Simulation summary

Formula & Symmetry & Theory & Result \\
\hline
MgHgS2 & R-3m & HSEsol & unit cell volume (hexagonal axes) 284.2 Å³; number of atoms in the cell 12 \\
cubic Li9NO3 & Pm-3m & GGA-PBEsol & unit cell volume (Z = 1) 106.4 Å³ \\
Li24Mn3GeCl32 & I4/mmm & r2SCAN+U & unit cell volume (120 atoms) 2197 Å³ \\
hexagonal Na2Ga2GeSn & P-6m2 & r2SCAN+SOC & unit cell volume (6 atoms) 125.9 Å³; volume per atom 20.99 Å³ \\
α-Ga2O3 & R-3c & WC & unit cell volume (hexagonal axes, Z = 6) 296.5 Å³; volume per atom 9.884 Å³ \\
monoclinic MgZn3SeSTe2 & Pm & MACE-MPA-0 (machine-learned potential) & unit cell volume 214.0 Å³; number of atoms in the cell 8 \\
In3Ga2N3As2 & Imm2 & PET-OMAD-S (machine-learned potential) & unit cell volume (Z = 2) 356.6 Å³ \\
monoclinic Cd4S3Se & Cm & GGA-PBEsol & unit cell volume 406.8 Å³; number of formula units Z 2 \\
rhombohedral Cd2InGa3O8 & R-3m & SevenNet-l3i5 (machine-learned potential) & unit cell volume (hexagonal axes) 526.7 Å³; number of formula units Z 3 \\
K2NaZnH5 & I4/mcm & r²SCAN & unit cell volume (36 atoms) 583.2 Å³ \\
monoclinic Nb2Mo2Se5S & Pm & GGA-PBE & unit cell volume 195.3 Å³; number of formula units Z 1; volume per atom 19.53 Å³ \\
monoclinic Ta2Se5 & C2/c & r²SCAN & unit cell volume (28 atoms) 696.3 Å³ \\
GaSi5 & P-6m2 & GGA-PBEsol & unit cell volume (Z = 1) 87.55 Å³ \\
LaGe & Cmcm & r²SCAN & unit cell volume (Z = 4) 216.2 Å³; volume per atom 27.03 Å³ \\
tetragonal AgCu7In8S16 & I-4 & HSE & unit cell volume (Z = 2) 1403 Å³ \\
monoclinic HfMo3N4 & C2/m & GGA-PBEsol & unit cell volume (16 atoms) 163.7 Å³; volume per atom 10.23 Å³ \\
cubic ScSn2TaO6 & Fm-3m & SCAN & unit cell volume (Z = 4) 529.5 Å³ \\
W2Mo2GeSi7 & P4mm & GGA-PBE & unit cell volume 166.2 Å³; number of formula units Z 1 \\
cubic RbMgSbCl6 & F-43m & r2SCAN+rVV10 & unit cell volume (Z = 4) 1073 Å³ \\
tetragonal Rb2PoI6 & I4/m & SG4 & unit cell volume 792.5 Å³; number of atoms in the cell 18; volume per atom 44.03 Å³ \\
triclinic WMo7O24 & P1 & r2SCAN+U & unit cell volume 426.6 Å³; number of formula units Z 1; volume per atom 13.33 Å³ \\
orthorhombic Gd2Al3Ge4 & Cmce & r²SCAN & unit cell volume 699.1 Å³; number of atoms in the cell 36; volume per atom 19.42 Å³ \\
tetragonal In2SbTe5 & I4/mmm & r2SCAN+rVV10 & unit cell volume (Z = 2) 490.4 Å³ \\
orthorhombic Sc2O3 & Pmma & r²SCAN & unit cell volume (Z = 2) 120.3 Å³ \\
tetragonal WZnAl2 & I4/mmm & OFR2 & unit cell volume 115.7 Å³; number of atoms in the cell 8; volume per atom 14.46 Å³ \\
trigonal HfV3Si2C2 & P3m1 & GGA-PBEsol & unit cell volume (Z = 1) 96.01 Å³; volume per atom 12.00 Å³ \\
Pt2GeSi & Pmc21 & PET-MAD-S 1.6 (machine-learned potential) & unit cell volume 126.5 Å³; number of atoms in the cell 8; volume per atom 15.81 Å³ \\
lonsdaleite Ge & - & Tersoff (force field) & unit cell volume 90.51 Å³; number of atoms in the cell 4 \\
MgHf2B6 & P6/mmm & GAM & unit cell volume (9 atoms) 83.81 Å³ \\
rhombohedral Ba2PdTe & R-3m & optB86b-vdW & unit cell volume (hexagonal axes) 456.2 Å³; number of atoms in the cell 12; volume per atom 38.02 Å³ \\
orthorhombic Li2GeO3 & Cmc2_1 & GGA-PBEsol & unit cell volume (24 atoms) 254.9 Å³ \\
cubic SrCaCd2 & Fm-3m & GGA-PBEsol & unit cell volume 466.9 Å³; number of formula units Z 4 \\